Simulation summary

HfTaTeSSe2 (space group Pm), +1.2% biaxial strain in the (001) plane by r2SCAN+rVV10 → longest Ta–neighbour distance in the first coordination sphere 2.802 Å, strain perpendicular to the (001) plane -0.620 %